Calculated properties

According to r2SCAN, NaEuAg₂In₄ in Amm2, #38 has a nearest-neighbour bond length d(Ag–In) of 2.84 Å, a nearest-neighbour bond length d(Na–Ag) of 3.06 Å and a nearest-neighbour bond length d(Eu–Ag) of 3.12 Å. According to r2SCAN, SrSc₂S₃ in P3̄m1, #164 has a nearest-neighbour bond length d(Sc–S) of 2.61 Å and a nearest-neighbour bond length d(Sr–S) of 2.91 Å. At the r2SCAN level, NbPd₁₅Zn₄ in P4/mmm, #123 shows a nearest-neighbour bond length d(Pd–Zn) of 2.71 Å, a nearest-neighbour spacing d(Pd–Pd) of 2.73 Å and a nearest-neighbour bond length d(Nb–Pd) of 2.75 Å. At the r²SCAN+rVV10 level, BaSn₂S₃ in C2/c, #15 shows a nearest-neighbour bond length d(Sn–S) of 2.55 Å and a nearest-neighbour bond length d(Ba–S) of 3.09 Å.